DFT results

Compound & Space group & Functional & Result \\
\hline
CsCu$_2$I$_3$ & No. 63 & r2SCAN+rVV10 & unit-cell volume 813.4 Å³; number of atoms in the cell 24; volume per atom 33.89 Å³ \\
ZnAsSe & P-3m1 & HSE & unit cell volume (6 atoms) 166.7 Å³ \\
Pt$_2$SSe$_3$ & No. 11 & PBE+D3(BJ) & unit cell volume 231.0 Å³; number of formula units Z 2 \\
AuGaTe$_3$ & No. 2 & GGA-PBEsol & unit cell volume (Z = 2) 288.4 Å³ \\
ZrSi$_2$O$_6$ & No. 5 & PET-OMAD-S (machine-learned potential) & unit cell volume (Z = 2) 282.3 Å³ \\
V$_7$Ni & No. 139 & r²SCAN & cell volume 205.1 Å³; number of formula units Z 2; volume per atom 12.82 Å³ \\
RhAu2Zn3 & P4/mmm & BEEF-vdW & unit cell volume 94.84 Å³; number of atoms in the cell 6 \\
BaZnGa$_2$Al & No. 119 & PET-MAD-S 1.6 (machine-learned potential) & volume of the conventional unit cell 221.6 Å³; number of atoms in the cell 10; volume per atom 22.16 Å³ \\
Li$_2$GaBS$_4$ & No. 82 & r²SCAN & volume of the conventional unit cell 278.6 Å³; number of atoms in the cell 16; volume per atom 17.42 Å³ \\
Y2HgF7 & C2/m & GGA-PBE & cell volume (40 atoms) 564.0 Å³ \\
AgRhPbS4 & Imma & r²SCAN & unit cell volume (Z = 4) 595.2 Å³ \\
CaCu2Cd3 & P6/mmm & r²SCAN & conventional cell volume 121.5 Å³; number of formula units Z 1; volume per atom 20.25 Å³ \\
In2Ga2Te2SeS & Cm & r2SCAN+D3(BJ) & volume of the unit cell (16 atoms) 467.5 Å³; volume per atom 29.22 Å³ \\
Sr2ZrBiO6 & P21/c & MACE-MPA-0 (machine-learned potential) & unit cell volume 303.9 Å³; number of formula units Z 2 \\
zinc-blende Si$_{0.5}$Ge$_{0.5}$ & - & PET-OMat-S (machine-learned potential) & volume of the unit cell 175.6 Å³; number of atoms in the cell 8 \\
Sc$_3$N & No. 167 & SevenNet-0 (machine-learned potential) & cell volume V (hexagonal axes, 24 atoms) 443.8 Å³; volume per atom 18.49 Å³ \\